Interstitial Br (Br_{i}) in Li2MgBr4 in Cmmm (optimal growth conditions for forming the defect) was studied in r2SCAN with HSE06 band edges, where its formation energy E_f of the defect with charge +1 for a Fermi level at the top of the valence band equals 1.23 eV, its formation energy E_f of the defect with charge 0 for a Fermi level at the top of the valence band equals 3.56 eV and its formation energy E_f of the defect with charge -1 for a Fermi level at the top of the valence band equals 6.61 eV.
C18H8N4O2 in C2/m ([100] axis strained uniaxially by +2%) was studied in AK13 (remark: doubtful), where its mh* (harmonic average over directions) equals 3.297 m_e.
Within r2SCAN+U, the (101) surface of Sr3Fe2O5 in Immm (ending in half a plane of Sr over Sr and O) is found to have a surface energy of 1.19 J/m2.
Within r²SCAN, Ti2GaN in P6_3/mmc is found to have a frequency shift per unit pressure of the highest Gamma-point phonon of 4.42 cm⁻¹ per GPa, a mode Grüneisen parameter γi for the highest zone-centre optical mode of 1.27, a Raman pressure coefficient ∂ω/∂p (highest-frequency Raman line) of 2.37 cm⁻¹ per GPa, a minimum Grüneisen parameter of zone-center modes above 50 cm⁻¹ of 1.10, a hydrostatic bulk modulus of 172 GPa and a maximum phonon frequency ω_max at the Gamma point (no NAC) of 600 cm^-1.